Simulation summary

[r2SCAN+rVV10] CdCaSrBr6 (space group P-31c): unit-cell volume (18 atoms) = 587.5 Å³
[DFT-HSE06] Ti2Sc2O7 (space group Fd-3m): volume of the unit cell = 937.7 Å³, number of formula units Z = 8
[DFT-r2SCAN] Ir3ThB (space group Pm-3m): cell volume V (Z = 1) = 79.10 Å³
[PET-OMat-S (machine-learned potential)] WMo2 (space group Fmmm): cell volume V = 191.0 Å³, number of atoms in the cell = 12
[r2SCAN+U+rVV10] MnSeO4 (space group Pnma): unit cell volume = 318.7 Å³, number of formula units Z = 4, volume per atom = 13.28 Å³
[DFT-r2SCAN] LaNiRhIn (space group Pmma): unit cell volume = 162.6 Å³, number of atoms in the cell = 8, volume per atom = 20.33 Å³
[DFT-PBEsol] Ga3In2BP6 (space group Pmm2): conventional cell volume = 241.4 Å³, number of atoms in the cell = 12, volume per atom = 20.11 Å³
[LAK] AgRhBa2N (space group P4/mmm): volume of the unit cell = 134.5 Å³, number of formula units Z = 1
[SevenNet-l3i5 (machine-learned potential)] Ta5Sb (space group P2/m) (remark: doubtful: it relaxed to a cell whose proportions differ from the given one's by over 8%): conventional cell volume (Z = 1) = 112.2 Å³
[DFT-r2SCAN] Mn3K2S4 (space group Ibam): conventional cell volume (36 atoms) = 842.8 Å³, volume per atom = 23.41 Å³
[PET-OMat-S (machine-learned potential)] VZrCr4C4 (space group C2/m): volume of the unit cell = 210.3 Å³, number of formula units Z = 2
[MACE-MPA-0 (machine-learned potential)] wurtzite MgO: conventional cell volume (Z = 2) = 48.44 Å³